First-principles data

We ran r2SCAN+rVV10 on monoclinic BaInGe2Se6 (space group C2/c) and found that its energy above hull is 105 meV/atom, its cohesive energy is 3.68 eV/atom, its states at Fermi level is 0.23 per eV per atom, its unenhanced Sommerfeld coefficient is 5.5 mJ/(mol K²) and its density is 5.14 g/cm³.

We ran r2SCAN on rhombohedral intermetallic La2Rh3Pt (space group R-3m) and found that its energy above hull is 0.0 meV/atom, its cohesive energy is 5.84 eV/atom, its states at Fermi level is 0.57 per eV per atom, its unenhanced Sommerfeld coefficient is 8.04 mJ/(mol K²), its density is 11.41 g/cm³ and its formation energy with spin-orbit coupling is -0.861 eV/atom.

When hexagonal hafnium metal (Hf) (space group P63/mmc) is calculated with r2SCAN, the energy above hull is 65 meV/atom, the cohesive energy is 6.30 eV/atom, the states at Fermi level is 1.16 per eV per atom, the unenhanced Sommerfeld coefficient is 2.73 mJ/(mol K²), the density is 13.17 g/cm³ and the formation energy with spin-orbit coupling is 0.063 eV/atom. Measurements on Hf (hcp, P63/mmc) find a Sommerfeld coefficient of 2.2 mJ/(mol K²) and a density of 13.09 g/cm³ (293 K). Measurements on Hf (hexagonal, P63/mmc) find a cohesive energy of 6.44 eV per atom.

When HoPdGa2 (space group Cmcm) is calculated with r2SCAN, the energy above hull is 0.0 meV/atom, the states at Fermi level is 0.37 per eV per atom, the unenhanced Sommerfeld coefficient is 3.52 mJ/(mol K²) and the density is 9.45 g/cm³.